First-principles data

[r2SCAN] Bi2TeO6 [Cmce], (110) surface, ending in half a plane of TeO2 over O: filled surface states above valence top = 0.57 eV, tensile surface stress averaged over directions = 0.2 N/m
[r2SCAN] GdVO4 [I41/a]: mean linear thermal expansion (1000 K) = 8.2 ppm/K, mean linear thermal expansion (1300 K) = 8.3 ppm/K